r²SCAN+U gives tetragonal SnFeSbO6 (P42nm) (at 300 K) a phonon frequency below which 50% of the heat is carried of 84 cm^-1 and a phonon frequency below which 90% of the heat is carried of 198 cm^-1. r²SCAN+rVV10 gives orthorhombic Cd2MgSe2S (Cmc21) a Mg root mean square displacement (1D RMSD) at 298 K of 0.127 Å, a Cd root mean square displacement (1D RMSD) at 298 K of 0.141 Å, a Se root mean square displacement (1D RMSD) at 298 K of 0.124 Å and a S root mean square displacement (1D RMSD) at 298 K of 0.119 Å. hybrid DFT (HSE06) gives orthorhombic In2Sr5As6 (Pbam) a calculated energy band gap of 0.8 eV. DFT (r2SCAN) predicts that Hf6GeSi (Pm-3) has a calculated energy band gap of 0.0 eV. DD-r²SCANH gives monoclinic C28H32HgO9 (C2) a calculated direct band gap of 4.782 eV. hybrid DFT (HSE06) gives the (101) surface of Ga4Sb3As (I-42m) (ending in half a plane of As over Ga, from the bulk band edges) a surface ionisation energy of 4.8 eV. r²SCAN+rVV10 predicts that Y2PSe (P4/mmm) has a Drude plasma frequency for E ∥ a of 4.94 eV, an ωp,b of 4.94 eV, an ωp,c of 5.14 eV and a max. eigenvalue of the ωp tensor of 5.14 eV. DFT (r2SCAN) predicts that triclinic OsSr2NaO6 (P-1) has a calculated energy band gap of 0.0 eV. HSE06 + SOC predicts that electron carriers in double perovskite CdSr2TeO6 has a Seebeck coefficient at 900 K and a carrier concentration of 1e+18 cm⁻³ of -515 uV/K, a Seebeck coefficient at 900 K and a carrier concentration of 1e+19 cm⁻³ of -319 uV/K and a Seebeck coefficient at 900 K and a carrier concentration of 1e+20 cm⁻³ of -140 uV/K. DFT (r2SCAN) gives type-I clathrate Ge19P4Br4 an electron density-of-states effective mass of 0.99 m_e, a conduction band effective density of states Nc at room temperature of 2.5e+19 per cm³, an energy of the next conduction band above the lowest one of 0.11 eV, an effective hole mass of 2.7 m_e, a density-of-states mass md* for holes of 7.7 m_e and a NV (300 K) of 5.4e+20 per cm³. DFT (r2SCAN) gives LaIr3Si2 (P6/mmm) a CIELAB lightness L* of 82, a CIELAB a* of 1, a colour coordinate b* of 9 and a CIELAB chroma C* of 9. r²SCAN+rVV10 gives monoclinic UCsO3Br (P21/m) an electric field gradient Vzz at Br of -12.0 ×10²¹ V/m², an EFG asymmetry parameter η at the Br site of 0.19, an absolute value of the nuclear quadrupole coupling constant of bromine of 89.9 MHz and a highest ν_NQR(Br) of 45.3 MHz. DFT (r2SCAN) predicts that BaSrYNbO6 (F-43m) has a hull distance of 38 meV per atom, an E_coh per atom of 6.50 eV per atom and a ρ of 5.63 g cm⁻³. r²SCAN+rVV10 and r²SCAN predicts that CaMg5Sb4 (P-3m1) has a frequency of the strongest IR mode of 229 cm^-1, a maximum IR mode intensity of 1453 km/mol, a total intensity of the IR-active modes of 3977 km/mol and an ωLO,max of 268 cm^-1. r²SCAN+rVV10 predicts that monoclinic Ga5AgTe8 (C2) has an electron density-of-states effective mass of 0.16 m_e, a conduction band effective density of states Nc at room temperature of 1.6e+18 per cm³, an energy of the next conduction band above the lowest one of 0.89 eV, an effective hole mass of 0.57 m_e, a density-of-states mass md* for holes of 0.80 m_e and a NV (300 K) of 1.8e+19 per cm³. hybrid DFT (HSE06) predicts that trigonal InAl2Fe9 (P-3m1) has a V/N of 14 Å³ per atom. r²SCAN+U shifted to the HSE06 gap predicts that RbGdFeO3 (P21/m) has a refractive index at 589 nm normal to the ab plane of 1.82, a refractive index along the b axis at 589 nm of 2.04 and an index of refraction along a at a wavelength of 589 nm of 2.05. DFT (r2SCAN) gives La2YAu (Imm2) a CIELAB lightness L* of 82, a CIELAB a* of -1, a colour coordinate b* of 1 and a CIELAB chroma C* of 2. DFT (r2SCAN) gives orthorhombic WTi3Sc4N8 (Pmmn) a ρ of 6.25 g cm⁻³, an E_coh per atom of 6.66 eV per atom and a DOS at the Fermi level of 0.21 per eV per atom. DFT (r2SCAN) predicts that Sr2Pt3SnGe4 (P-4m2) has an electric field gradient Vzz at Sr of 2.26 ×10²¹ V/m², an EFG asymmetry parameter η at the Sr site of 0.82, an absolute value of the nuclear quadrupole coupling constant of strontium of 16.7 MHz, a highest ν_NQR(Sr) of 2.62 MHz, an electric field gradient Vzz at Sn of -17.2 ×10²¹ V/m² and an EFG asymmetry parameter η at the Sn site of 0.00. DFT (r2SCAN) gives the hexagonal BaB3F12 (11-20) surface (P63/m) (terminated by F over 2 F, a half layer of B, F, 2 F, BF2 and BF) (remark: The work function lies outside the usual range, so it may be wrong) an electron work function of 10.0 eV. DFT (r2SCAN) gives tetragonal GaPt9Zr2 (P4/mmm) a compression modulus of 238 GPa. DFT (r2SCAN) predicts that Cs3Ge (C2) has a ρ of 2.49 g cm⁻³, a ΔE vs. competing phases of 40 meV per atom, an E_coh per atom of 1.60 eV per atom and a DOS at the Fermi level of 0.62 per eV per atom. DFT (r2SCAN) gives Mg2STe (P3m1) a lowest ω_opt(Γ) (< 0 if imaginary) of 66.55 cm^-1, an average κL at room temperature of 11.69 W m⁻¹ K⁻¹, a phonon thermal conductivity κph in the plane normal to c at room temperature of 12.92 W m⁻¹ K⁻¹, a lattice contribution to the c-axis thermal conductivity at room temperature of 9.236 W m⁻¹ K⁻¹ and a directionally averaged lattice thermal conductivity at room temperature without isotope scattering of 12.36 W m⁻¹ K⁻¹.